CaFCl (space group P6_3/mmc, hexagonal) by r2SCAN+rVV10 → conventional cell volume (6 atoms) 106.5 Å³
C16H14O7 (space group P-1) by r2SCAN+rVV10 → conventional cell volume (Z = 2) 707.4 Å³
SrCaIrAuIn4 (space group P1, triclinic) by r²SCAN → conventional cell volume (Z = 2) 383.3 Å³
In2GaAs3 (space group Imm2, orthorhombic) by MACE-MPA-0 (machine-learned potential) → conventional cell volume (12 atoms) 332.7 Å³, volume per atom 27.73 Å³